[HSE06] strontium holmium indium chloride SrHoInCl6 (P-31c, #163) (remark: 4f levels left out): calculated E_g = 4.51 eV
[r2SCAN+rVV10] Cs2HgGeS4 (C2, #5): energy above hull (E_hull) = 30 meV/atom, E_coh = 3.24 eV atom⁻¹, D_calc = 4.58 g/cc, formation enthalpy with spin-orbit coupling = -0.906 eV atom⁻¹